Within HSE06+D3(BJ), SiO2 (space group P-3m1) is found to have a conventional cell volume (3 atoms) of 27.39 Å³ and a volume per atom of 9.129 Å³. Sc3GaC (space group P63/mmc) was studied in r²SCAN, where its conventional cell volume (10 atoms) equals 181.5 Å³ and its volume per atom equals 18.15 Å³. Within r2SCAN+rVV10, Al3ScC3 (space group R3m, #160) is found to have a cell volume (hexagonal axes) of 243.6 Å³ and a number of formula units Z of 3. Within r²SCAN, AgCa2F6 (space group P-1, #2) is found to have a unit cell volume (9 atoms) of 122.4 Å³. CuScTe2 (space group P-421m, #113) was studied in GAM, where its cell volume equals 217.0 Å³ and its number of atoms in the cell equals 8. MoNb3N4 (space group P-6m2, #187) was studied in rSCAN, where its unit-cell volume (8 atoms) equals 83.71 Å³. Np3FeK2O12 (space group P-1, #2) was studied in r2SCAN+U, where its volume of the unit cell (Z = 1) equals 315.9 Å³. CaSrSi (space group Pnma, #62) was studied in HSE06, where its unit cell volume (Z = 4) equals 364.7 Å³.